DFT (r2SCAN) predicts that tetragonal La2Pt4Ge3P (space group P-4m2, No. 115) has a volume of 19.2 Å³/atom.

DFT (r2SCAN) predicts that tetragonal TaAuAl2 (space group P4/mmm, No. 123) has a volume of 16.0 Å³/atom.